DFT results

## tetragonal CsHF₂
DFT-r2SCAN results
static εr: 7.0